{"compound": "Bi2S9Si3", "space_group": "#176", "method": "r2SCAN", "unit cell volume (28 atoms) [Å³]": 747.9}
{"compound": "ZrHf2Se", "space_group": "Cmcm", "method": "HSE12", "unit-cell volume [Å³]": 323.1, "number of formula units Z": 4}
{"compound": "C2SiTi", "space_group": "#156", "method": "PBE", "unit cell volume (4 atoms) [Å³]": 47.15, "volume per atom [Å³]": 11.79}
{"compound": "N6Sc5Y", "space_group": "#10", "method": "PBEsol", "conventional cell volume [Å³]": 140.0, "number of atoms in the cell": 12, "volume per atom [Å³]": 11.67}
{"compound": "Hg3Te7Zn4", "space_group": "#160", "method": "r2SCAN", "cell volume (hexagonal axes, Z = 3) [Å³]": 1322}
{"compound": "ClGa2P", "space_group": "#187", "method": "rev-vdW-DF2", "unit cell volume [Å³]": 229.7, "number of atoms in the cell": 8}
{"compound": "C3NTi3V", "space_group": "#38", "method": "r²SCAN+D3(BJ)-ATM+SOC", "unit cell volume [Å³]": 153.1, "number of formula units Z": 2}
{"compound": "La3O4", "space_group": "#164", "method": "r2SCAN", "unit cell volume [Å³]": 258.0, "number of formula units Z": 2, "volume per atom [Å³]": 18.43}
{"compound": "c-silicon", "method": "BLYP", "unit-cell volume (8 atoms) [Å³]": 169.4, "volume per atom [Å³]": 21.17}
{"compound": "AgNpS4Sb", "space_group": "#74", "method": "r²SCAN+rVV10", "cell volume V (28 atoms) [Å³]": 700.8}
{"compound": "F6PtZn", "space_group": "#148", "method": "vdW-DF-C09", "unit cell volume (hexagonal axes, 24 atoms) [Å³]": 284.0, "volume per atom [Å³]": 11.83}
{"compound": "Bi4O3S3", "space_group": "#5", "method": "PBE+D3", "volume of the conventional unit cell [Å³]": 424.4, "number of atoms in the cell": 20}